DFT results

a-As37Ga23S40 was studied in r2SCAN with HSE06's shift (remark: a learned potential made the glass), where its refractive index at 1550 nm equals 2.844.